Simulation summary

Calculations on half-Heusler LuNiSb with LDA yield a unit cell volume (12 atoms) of 227.5 Å³.
With SG4, we obtain for SrCaNI (#164) a unit cell volume of 192.4 Å³, a number of atoms in the cell of 8 and a volume per atom of 24.05 Å³.
Calculations on InSb4Te7 (#164) with rev-vdW-DF2 yield a volume of the unit cell of 386.2 Å³ and a number of atoms in the cell of 12.
With r²SCAN, we obtain for Al4ZrGeS10 (#38) a conventional cell volume of 662.0 Å³ and a number of formula units Z of 2.